DFT results

We ran DFT-r2SCAN on Hf2Mo3Pt intermetallic (R-3m, No. 166) and found that its calculated energy band gap is 0.00 eV.
When Hg2NaO2I (P6_222, No. 180) is calculated with DD-r²SCANH with spin-orbit coupling, the calculated energy band gap is 2.96 eV.